Calculated properties

[DFT-PBEsol] barium metaantimonate [P4/mmm]: lowest zone-centre optic mode frequency (negative when imaginary) = 108.5 cm^-1